DFT results

| compound | space group | case | theory | remark | result |
|---|---|---|---|---|---|
| CsRb(NH2)2 | Pm | - | r2SCAN+rVV10 | - | field gradient Vzz (Cs) -2.96 ×10²¹ V/m²; field gradient's asymmetry (Cs) 0.94; quadrupole coupling size (Cs) 0.246 MHz; highest NQR line (Cs) 0.048 MHz; field gradient Vzz (Rb) 0.53 ×10²¹ V/m²; field gradient's asymmetry (Rb) 0.71 |
| Nb3HfC4 | Pm-3m, No. 221 | - | DFT (r2SCAN) | - | mean Bader charge (Hf) 2.03 e; mean Bader charge (Nb) 1.85 e; mean Bader charge (C) -1.90 e |
| SnBa3O | P63/mmc, No. 194 | - | DFT (r2SCAN) | - | magnetic moment 0.00 μB per atom |
| SnCaBa2S4(001) | P2/m, No. 10 | terminated by a half layer of BaSn, with S beneath | r2SCAN+rVV10 | - | outer atoms move out from slab middle (Ba) -0.19 Å; outer atoms move out from slab middle (Sn) -0.51 Å |
| HfTiAu2 | P4mm | at 2.5 GPa | mBEEF | - | density of states within about 0.2 eV of the Fermi level 0.483 states/eV per atom; mean Fermi velocity 4.639 10⁵ m/s |
| AuMg8 | I4/mmm, No. 139 | - | DFT (r2SCAN) | - | reflectance (450 nm) 88 %; reflectance (550 nm) 88 %; reflectance (633 nm) 86 %; reflectance (650 nm) 86 % |
| Al5Ga3Sb8 | R3m, No. 160 | - | r2SCAN+rVV10 | doubtful: it includes the strain energy of another functional's geometry | formation energy -0.22 eV per atom |
| HgNaCs2F6 | Fm-3m, No. 225 | - | DFT (r2SCAN) | - | computed band gap 0.00 eV |
| Hf7TiO16 | P1 | N on O's site, site 1a at 0.88 0.13 0.76 | r2SCAN with HSE06 band edges | further charges may be stable | zero phonon line (electron capture at charge 0) 3.30 eV; relaxation energy (electron capture at charge 0) 1.19 eV; mean phonon energy (electron capture at charge 0) 55 meV; lower bound on the Huang Rhys factor (electron capture at charge 0) 21.8; emission peak if radiative (electron capture at charge 0) 2.11 eV |
| AuBa | Pnma, No. 62 | - | r2SCAN+rVV10 | - | density 8.52 g/cm³; energy above competing phases -35 meV/atom; cohesive energy 3.77 eV/atom; states at Fermi level 0.64 per eV per atom |
| Ga2In2Ag | P4/mbm, No. 127 | - | DFT (r2SCAN) | - | reflectance (450 nm) 84 %; reflectance (550 nm) 84 %; reflectance (633 nm) 84 %; reflectance (650 nm) 84 % |
| V3PtO9 | C2/c, No. 15 | - | DFT (r2SCAN) | - | nearest neighbours (V–O) 1.68 Å; nearest neighbours (Pt–O) 1.99 Å |
| Zr5SiSb3 | P63/mcm | dilute Co solute | DFT (r2SCAN) | it replaces Si; with a chemical potential of -1.56 eV for the replaced atom | heat of solution from its element -0.60 eV |
| InPbSeI | R3m, No. 160 | - | r2SCAN+rVV10 | - | field gradient Vzz (Se) -3.86 ×10²¹ V/m²; field gradient's asymmetry (Se) 0.00; field gradient Vzz (I) 13.7 ×10²¹ V/m²; field gradient's asymmetry (I) 0.00; quadrupole coupling size (I) 229 MHz; highest NQR line (I) 68.6 MHz |
| ZnPbSe2 | - | 2D sheet | rev-vdW-DF2 | doubtful | electron affinity 2.90 eV |
| SnHgBa2 | Fm-3m, No. 225 | - | r2SCAN shifted to the HSE06 gap | - | refractive index at long wavelengths 6.12; electronic permittivity 37.4; refractive index at 589 nm 3.35; onset of direct absorption at 1 per μm 0.48 eV; computed onset above band gap 0.22 eV; onset of direct absorption at 10 per μm 0.77 eV |
| SrSb3 | C2/m, No. 12 | - | r2SCAN+rVV10 | - | elastic constant (C44) 10.0 GPa; elastic constant (C55) 25.2 GPa; elastic constant (C66) 29.2 GPa; elastic constant (C15) 3.6 GPa; elastic constant (C25) 0.9 GPa; elastic constant (C35) 7.3 GPa |
| AuTiZr | Imma, No. 74 | - | PBEsol+DMFT | - | largest lasting moment of a d shell in the paramagnet 0.266 μB; largest instantaneous moment of a d shell 1.665 μB; mass enhancement of the quasiparticles 1.121 |
| LaNaBr4 | P2/c, No. 13 | - | DFT (r2SCAN) | - | r2SCAN gap without the coupling 4.00 eV |
| CdCeRbS3 | Cmcm, No. 63 | - | hybrid DFT (HSE06) | - | computed least direct gap 3.38 eV |
| MgHgTe2 | P3m1 | - | r2SCAN+rVV10 | elastically unstable | density 6.48 g/cm³ |
| Cd2ZnMg2S5 | Imm2, No. 44 | - | DFT (r2SCAN) | - | formation energy -1.19 eV per atom |
| H2AlI5 | P1, No. 1 | - | r2SCAN+D3(BJ) | - | formation energy -0.59 eV per atom |
| amorphous Hf54Si24Sr11Zr11 oxide | - | - | r2SCAN+rVV10 | a learned potential made the glass | harmonic heat capacity (500 K) 0.409 J/(g K); harmonic heat capacity (600 K) 0.426 J/(g K) |